Simulation summary

When C14H15NO3S (P21, no. 4) is calculated with r2SCAN+rVV10, the C46 is -0.4 GPa.

When CdZnGeSe4 (I-4) (+2.4% uniaxial strain along [100], other dimensions held) is calculated with DD-RSH-CAM, the calculated smallest direct gap is 2.088 eV.

When Al8O5(BO4)(BO3)3 (C2/m, no. 12) is calculated with r2SCAN shifted to the HSE06 gap, the RI at 589 nm (vibration direction 31° from a) is 1.58, the principal index of refraction at λ = 589 nm with vibration direction 30° from c is 1.60 and the index of refraction along b at a wavelength of 589 nm is 1.61.

When Rb2OsBr5Cl (I4mm, no. 107) is calculated with r2SCAN+rVV10, the first-neighbor distance r(Os–Cl) is 2.31 Å, the first-neighbor distance r(Os–Br) is 2.45 Å and the first-neighbor distance r(Rb–Br) is 3.60 Å.

When Ca2Mg2GeSi (P4mm, no. 99) is calculated with HSE06 + SOC, the Sa (undoped, 300 K) is 208 uV/K, the Sa (undoped, 600 K) is 159 uV/K, the Sa (undoped, 900 K) is 126 uV/K, the intrinsic Scc(300 K) is -959 uV/K, the intrinsic Scc(600 K) is -593 uV/K and the intrinsic Scc(900 K) is -468 uV/K.

When MgY2Al7 (P-4m2, no. 115) is calculated with HSE06 (remark: doubtful: it includes the strain energy of another functional's geometry), the ΔHf is -0.28 eV atom⁻¹.

When GdPtSb (F-43m, no. 216) (at 600 K) is calculated with r²SCAN, the force from third-order IFCs as % of that from second-order IFCs at classical thermal displacements is 23, the percentage of the inverse lifetime of heat-carrying phonons due to four-phonon collisions is 16 and the coherences' conductivity κC as a percentage of total lattice thermal conductivity is 5.

When Tl4CaCdO8 (R3m, no. 160) is calculated with r²SCAN, the imaginary dielectric function ε2 (interband only) at 0.5 eV is 0.82, the imaginary dielectric function ε2 (interband only) at 0.75 eV is 0.90, the imaginary dielectric function ε2 (interband only) at 1 eV is 0.93, the imaginary dielectric function ε2 (interband only) at 1.25 eV is 2.0, the imaginary dielectric function ε2 (interband only) at 1.5 eV is 2.5 and the imaginary dielectric function ε2 (interband only) at 2 eV is 3.0.

We ran r2SCAN+rVV10 on Na2TaCl6 (P21/c, no. 14) and found that its Ta local moment is 0.55 μB.

We ran vdW-DF3-opt2 on InGaAl4N6 (Cm, no. 8) and found that its calculated E_gap is 2.22 eV.

When CsBa2Ta3O10 (P4/mmm, no. 123) is calculated with r²SCAN, the energy separation between the two highest valence bands is 0.00 eV.

When LiMnNp2O8 (Cmmm, no. 65) is calculated with r²SCAN, the ΔHf is -2.70 eV atom⁻¹.